Q: What does r2SCAN meta-GGA give for RuMnCaAs$_2$ (I-4m2)?
A: The C$_{11}$ is 146 GPa, the C$_{12}$ is 58.5 GPa, the C$_{13}$ is 56.9 GPa, the C$_{33}$ is 71.2 GPa, the C$_{44}$ is 20.5 GPa and the C$_{66}$ is 50.1 GPa.

Q: What does r2SCAN meta-GGA give for Al$_5$IrTi (P4/mmm)?
A: The C$_{11}$ is 243 GPa, the C$_{12}$ is 51.5 GPa, the C$_{13}$ is 83.1 GPa, the C$_{33}$ is 230 GPa, the C$_{44}$ is 74.5 GPa and the C$_{66}$ is 52.9 GPa.

Task: estimate the r2SCAN meta-GGA result for CdCu$_2$GeTeS$_3$ (Cm).
Answer: C$_{44}$ 36.3 GPa, C$_{55}$ 37.1 GPa, C$_{66}$ 17.0 GPa, C$_{15}$ -0.1 GPa, C$_{25}$ 0.3 GPa and C$_{35}$ 0.9 GPa

Q: What does r2SCAN meta-GGA give for PtTa (Pmma)?
A: The C$_{11}$ is 471 GPa, the C$_{12}$ is 131 GPa, the C$_{13}$ is 177 GPa, the C$_{22}$ is 530 GPa, the C$_{23}$ is 147 GPa and the C$_{33}$ is 458 GPa.